{"compound": "Y₂AuZn", "space_group": "P4/mmm", "method": "r²SCAN", "unscreened plasma frequency [eV]": 3.97, "RMS Fermi velocity [×10⁵ m/s]": 5.06, "product of resistivity and mean free path [×10⁻¹⁶ Ω m²]": 17.0, "minimum plasma energy ħω_p [eV]": 3.64, "largest principal value of ω_p [eV]": 4.57, "resistivity scaling figure of merit ρλ for the best axis [×10⁻¹⁶ Ω m²]": 14.0}